Simulation summary

ordered Zn0.625Cd0.375S0.25Se0.5Te0.25 (Cm, #8)
functional: Stillinger-Weber (force field)
volume of the unit cell (32 atoms): 807.7 Å³

Ti2H (C2/m, #12)
functional: PET-OMAD-S (machine-learned potential)
volume of the unit cell: 68.69 Å³
number of formula units Z: 2
volume per atom: 11.45 Å³